Calculated properties

formula	space group	theory	result
ZnInAlS4	I-4	DFT (r2SCAN)	effective mass of holes in the a–b plane 2.2 m₀; effective mass of holes in the c direction 1.6 m₀
KSr(BH4)3	Pna2_1	DFT (r2SCAN)	effective mass of holes in the c direction 3.7 m₀; effective hole mass parallel to b 7.1 m₀; mh* along a 7.1 m₀
AgIrS2	P6_3/mmc	DFT (r2SCAN)	effective mass of holes in the a–b plane 1.2 m₀; effective mass of holes in the c direction 0.48 m₀
Rb5KI6	C2/m	r2SCAN+rVV10	hole mass 3° off [10−1] 2.5 m₀; effective hole mass at right angles to that direction 2.5 m₀